PBEsol gives MnCo5Sb (P4/mmm) a bulk modulus K of 192 GPa.

the Wannier-Mott model (on r²SCAN's masses and permittivity) gives Sn2GeO6 (P42/mnm, no. 136) (remark: by the Wannier-Mott model) a calculated exciton binding energy included in the optical gap of 0.15 eV.